First-principles data

When a defect pair of N incorporated on the O sublattice and Mg incorporated on the Al sublattice (N_O–Mg_Al) in theta-Al2O3 is calculated with HSE06 (remark: Mg_Al–N_O(+3) has rearranged away from the named sites; the host may rearrange around Mg_Al–N_O(+3); shallow levels aren't counted), the highest thermodynamically stable charge state is 3 e.
We ran r²SCAN+rVV10 on monoclinic Hg2Cs2Te2S [C2/m] and found that its E_hull is 21 meV/atom, its cohesion energy is 2.35 eV/atom, its volumetric mass density is 6.10 g/cm³ and its formation energy per atom including spin-orbit coupling is -0.770 eV/atom.
When Sr2LuRuO6 [P21/c] is calculated with r2SCAN, the average on-site harmonic force constant for strontium is 98 N/m, the average on-site harmonic force constant for lutetium is 267 N/m, the average on-site harmonic force constant for ruthenium is 565 N/m and the average on-site harmonic force constant for oxygen is 178 N/m.
When triclinic V6Cr2TlRbO16 [P1] is calculated with r²SCAN+U, the formation enthalpy is -2.36 eV/atom.
We ran r²SCAN + SOC on monoclinic C14H8CdN4O4 [P21/c] and found that its r2SCAN gap with SOC is 3.63 eV.
When monoclinic AgMg3Sr [P21/m] is calculated with r2SCAN, the resistivity–mean free path product along the worst axis is 19.4 ×10⁻¹⁶ Ω m².
When WMoBeB [Amm2] is calculated with r2SCAN, the W 5d PDOS per atom integrated over occupied states is 4.8, the E_F-referenced center of mass of the occupied W 5d partial DOS is -3.70 eV, the Mo 4d PDOS per atom integrated over occupied states is 5.2, the E_F-referenced center of mass of the occupied Mo 4d partial DOS is -3.33 eV, the B 2p PDOS per atom integrated over occupied states is 2.5 and the E_F-referenced center of mass of the occupied B 2p partial DOS is -4.71 eV.
We ran HSE06 on Sr2ScWO6 [P-1] and found that its largest magnitude of the magnetisation integrated over one W-centred atomic sphere is 0.39 μ_B.
When trigonal Bi3Te2Se [P-3m1] is calculated with r²SCAN+rVV10, the volume-normalised absorption cross-section of a small spherical particle in water over 400–700 nm is 6.9 μm²/μm³ and the volume-normalised absorption cross-section of a small spherical particle in water over 700–1350 nm is 2.1 μm²/μm³.
We ran r²SCAN + SOC on trigonal CeAgRbBr6 [P-31c] and found that its spin-orbit-induced spin splitting in the valence band is 0.00 meV, its linear spin-splitting coefficient for holes is 0.00 eV Å, its conduction-band spin splitting is 0.00 meV and its conduction band spin splitting parameter α_c is 0.00 eV Å.
When hexagonal Cu2La [P6/mmm] is calculated with r2SCAN, the plasma energy is 5.28 eV, the rms band velocity at the Fermi level is 6.24 ×10⁵ m/s, the ρλ is 11.4 ×10⁻¹⁶ Ω m², the ħω_p,min is 4.34 eV, the maximum Drude plasma frequency is 5.70 eV and the ρ_0λ along the best axis is 9.96 ×10⁻¹⁶ Ω m².
We ran r²SCAN+rVV10 on monolayer ZrSe2 on IrO2(110) and found that its unrelaxed separation energy per unit area is 0.412 J/m2, its vertical separation d_z at the interface is 2.21 angstrom, its work function Φ of the contact is 5.98 eV and its vacuum-level shift ΔE_vac upon sheet adsorption is -0.378 eV.
We ran r²SCAN+rVV10 shifted to the HSE06 gap on Ba2SmInS5 [Cmc21] and found that its refractive index at 589 nm for light polarized along a is 2.49, its refractive index n_b at 589 nm is 2.43 and its n_c(589 nm) is 2.46.
We ran r²SCAN+rVV10 on the (1 1 2) facet of orthorhombic Hf2LaF11 [Ibam] (remark: perhaps lowered by a distortion) and found that its γ_surf is 0.62 J/m2.
When Ta3MoS6 [P63/mcm] is calculated with r²SCAN+rVV10, the volumetric mass density is 7.83 g/cm³, the ΔE vs. competing phases is 25 meV/atom, the cohesion energy is 6.11 eV/atom and the N(E_F) is 0.26 per eV per atom.
We ran r2SCAN on orthorhombic GaCa [Cmcm] and found that its volume-normalised absorption cross-section of a small spherical particle in water over 400–700 nm is 27 μm²/μm³ and its volume-normalised absorption cross-section of a small spherical particle in water over 700–1350 nm is 4.1 μm²/μm³.